DFT results

## Ir3TeI3Br4 (space group P3m1)
r²SCAN results
unit cell volume: 331.5 Å³
number of atoms in the cell: 11

## KLiMg2As2 (space group P4mm)
PET-OMAD-S (machine-learned potential) results
unit cell volume (6 atoms): 148.1 Å³